Simulation summary

With r²SCAN+U, we obtain for PuScRa₂O₆ [Fm3̄m] an electron occupation of the 3d subshell per scandium atom of 1.2, an occupied Sc 3d band centre relative to the VBM of -2.54 eV, an electron occupation of the 6d subshell per plutonium atom of 1.7, an occupied Pu 6d band centre relative to the VBM of -3.16 eV, an electron occupation of the 5f subshell per plutonium atom of 4.6 and an occupied Pu 5f band centre relative to the VBM of -1.67 eV.

With r2SCAN, we obtain for RuPdF₆ [R3̄] a calculated bandgap energy of 0.00 eV.

Calculations on ScZr2Sn2 [P4/mbm] with r2SCAN yield a N_3d(E_F) of Sc in states/(eV·Sc atom) of 0.78, a N_4d(E_F) of Zr in states/(eV·Zr atom) of 0.78, a N_5s(E_F) of Sn in states/(eV·Sn atom) of 0.006 and a N_5p(E_F) of Sn in states/(eV·Sn atom) of 0.14.

With r2SCAN, we obtain for PuSc₃Na₃S₈ [R3̄m] a valence band effective density of states N_v at 300 K of 4.3e+19 cm^-3, a ΔE to next VB (same spin) of 0.00 eV and an energy offset to the valence-band maximum of the other spin channel of 0.55 eV.